With r2SCAN meta-GGA, we obtain for a F(O) center in a-O63.64La18.18Si18.18 (mean over sites, Fermi level at the valence band's top, against F2 molecules and O2 molecules) (remark: the same calculation in HSE06 failed its lab check; a learned potential made the glass) a defect formation energy E_f in the +1 charge state of -3.23 eV, a defect formation energy E_f in the 0 charge state of 0.97 eV and a defect formation energy E_f in the -1 charge state of 4.69 eV.